Simulation summary

Task: estimate the r2SCAN+rVV10 result for Fm-3m RbF(100) on P4/nmm BaHfN2(001).
Answer: ideal work of separation 0.841 J/m^2, closest atomic contact across the interface 2.67 Å and interface dipole potential -0.702 eV

Q: What does r2SCAN+rVV10 give for the hexagonal Cd(0001)/hexagonal NbN(10-11) interface?
A: The ideal work of separation is 2.26 J/m^2, the closest atomic contact across the interface is 2.72 Å and the contact potential difference (CPD) is 0.305 eV.